Simulation summary

formula	space group	case	functional	remark	result	observed
amorphous ZrTiAlOx (Zr:Ti:Al = 36:34:30)	-	-	r2SCAN+rVV10	a learned potential made the glass	density 4.328 g/cm³; Young's modulus 135.244 GPa; mean coordination of the cations 5.629; mean bond length 1.985 Å; formation energy -3.416 eV/atom	-
rhombohedral NaYS2(0001) grown on orthorhombic Ta3N5(001)	-	-	r2SCAN+rVV10	-	work of separation 1.01 J/m²; shortest distance across 2.27 Å; interface dipole -2.54 eV	-
La2O4	C2/m, monoclinic	at T = 300 K	r²SCAN	-	cubic forces at classical thermal displacements percent of harmonic 18; four phonon percent of heat carrying phonons scattering 5; tunnelling percent of conductivity 2	-
L21 AlCo2Nb	-	-	HSE03	-	net magnetic moment 0.52 μB per atom	saturation moment per atom = 0.338 μB (L2_1)
S5SeZr3	R3, rhombohedral	-	rev-vdW-DF2	-	formation energy -1.65 eV per atom	-
AuCaP	I-4m2, tetragonal	-	GGA-PBEsol	-	lowest optical phonon at the zone centre (negative if imaginary) 52.91 cm⁻¹	-
BiCuO2	C2/m	electrons	r2SCAN with spin–orbit coupling	The undoped crystal's own electrons and holes change the coefficient by 10 μV/K or more up to 10¹⁸ per cm³ at 900 K, and the second set's often at heavier doping and lower temperature too. Those values hang on the gap, and on giving electrons and holes the same relaxation time. r2SCAN usually makes a gap too narrow. HSE06 gives these bands a gap of 1.86 eV	Seebeck coefficient at 300 K (doping 1e+18 per cm³) -382 μV/K; Seebeck coefficient at 300 K (doping 1e+19 per cm³) -194 μV/K; Seebeck coefficient at 300 K (doping 1e+20 per cm³) -60 μV/K	-
CdCl8Pb3	C222, orthorhombic	-	r2SCAN with spin–orbit coupling	-	valence spin splitting 0.00 meV; conduction spin splitting 6 meV; conduction spin splitting coefficient α 0.32 eV Å	-
Al3GaN4	P-43m, cubic	point defect Mg_Al	r2SCAN with HSE06 band edges	further charges may be stable	transition level above valence band (0/-1) 1.12 eV; transition level below conduction band (0/-1) 3.51 eV	-
PdPtSc2	Fm-3m, cubic	-	r²SCAN	-	unscreened plasma energy of free electrons 6.07 eV; lowest plasmon 11.01 eV; plasmonic quality −ε1/ε2 at 633 nm 0.91; sunlight absorbed by an opaque piece 37 %; daylight through a 10 nm film 56 %; mean interband ε2 from 800 to 2500 nm 20	-
C8H7CoNO5	P-1, triclinic	-	r2SCAN+rVV10	-	bulk modulus 32 GPa	-
Mg2Pd3Si	R-3m	Bi substituting for Si, 1 in 4	SCAN+rVV10	-	density of states within about 0.4 eV of the Fermi level 0.276 states/eV per atom	-
ZrMo3CN3	P3m1	-	HSE	doubtful: it includes the strain energy of another functional's geometry	formation energy -0.53 eV per atom	-
Cl8Co2CsSc	C2/m, monoclinic	-	r2SCAN+U+rVV10	-	formation energy -1.68 eV per atom	-
BaCuP	P-6m2	-	r²SCAN	-	gap slope with pressure -7.6 meV/GPa; theoretical gap slope with log volume 0.48 eV; theoretical least direct gap slope with log volume -0.19 eV; hydrostatic bulk modulus 63.4 GPa	-
Na2GeS3	P21/c	electrons	r2SCAN with spin–orbit coupling	-	Seebeck coefficient at 300 K (doping 1e+18 per cm³) -450 μV/K; Seebeck coefficient at 300 K (doping 1e+19 per cm³) -268 μV/K; Seebeck coefficient at 300 K (doping 1e+20 per cm³) -161 μV/K; Seebeck coefficient at 300 K (doping 1e+21 per cm³) -70 μV/K	-
(1 0 0)-oriented InPt2Sc surface	Fm-3m, cubic	a half layer of Pt termination above ScIn	r²SCAN	-	work function 4.55 eV	-
simple hexagonal Sn	-	-	r²SCAN	-	mean Bader charge (Sn) 0.00 e	-
Ba3Br14SrZn3	P31m, trigonal	-	SevenNet-l3i5 (machine-learned potential)	without LO-TO splitting	highest zone-center phonon frequency 185 cm⁻¹	-
TiTaGaAl	Pmmm	-	r²SCAN	-	volume 15.9 Å³ per atom	-
GaInN2	I-42d, tetragonal	point defect H_i, Δμ at the growth limit of lowest defect ΔH_f	r2SCAN with HSE06 band edges	-	formation energy with Fermi level in mid gap 0.62 eV	-
Ca3La3In2	R-3m	(02-21) surface	r²SCAN	-	surface energy 0.76 J/m²	-
AlO4SiTl	Pnma, orthorhombic	-	r²SCAN	-	density 5.10 g/cm³; energy above competing phases -35 meV/atom; cohesive energy 5.81 eV/atom	-
GaPd4Y5	P4/mmm, tetragonal	-	r²SCAN	-	plasma frequency 4.84 eV; rms Fermi velocity 5.89 ×10⁵ m/s; resistivity times mean free path 13.1 ×10⁻¹⁶ Ω m²; lowest plasma frequency 4.02 eV; highest plasma frequency 5.20 eV; resistivity times mean free path along best axis 11.4 ×10⁻¹⁶ Ω m²	-